{"formula": "CrPTe", "sg": "P213", "xc": "r2SCAN meta-GGA", "energy above the convex hull [meV per atom]": 61, "atomization energy per atom [eV atom⁻¹]": 3.40, "D_calc [g/cm^3]": 5.74, "formation energy with SOC [eV atom⁻¹]": -0.348}
{"formula": "trigonal DyCaKCl6", "sg": "P-31c", "xc": "r2SCAN+rVV10", "remark": "4f levels left out", "energy above the convex hull [meV per atom]": 23, "D_calc [g/cm^3]": 2.76}
{"formula": "tetragonal Cu3Sr2O4Cl2", "sg": "I4/mmm", "xc": "r2SCAN+U", "energy above the convex hull [meV per atom]": 18, "D_calc [g/cm^3]": 4.40}
{"formula": "triclinic SnUBr6", "sg": "P-1", "xc": "r2SCAN+rVV10", "energy above the convex hull [meV per atom]": 17, "atomization energy per atom [eV atom⁻¹]": 3.60, "D_calc [g/cm^3]": 4.79, "formation energy with SOC [eV atom⁻¹]": -1.297}